According to r²SCAN with independent particles and HSE06's gap, where absorption reaches 1 per μm, half-Heusler NiYSb (r²SCAN-relaxed geometry) (remark: by direct transitions alone, 1.06 eV above the indirect gap) has a calculated optical gap of 1.50 eV.

At the r2SCAN level, RuSnCaO₆ (space group P-31c, No. 163) shows a shear modulus of 47.1 GPa, a Young's modulus of 123 GPa, a Poisson ratio of 0.31, a density of 5.01 g/cm³, a hydrostatic bulk modulus of 91.1 GPa and a universal anisotropy index of 0.98.